DFT results

CuAu6Sb in P4/mmm, #123 by r2SCAN → volume-normalised absorption cross-section of a small spherical particle in water over 400–700 nm 21 μm²/μm³, volume-normalised absorption cross-section of a small spherical particle in water over 700–1350 nm 2.8 μm²/μm³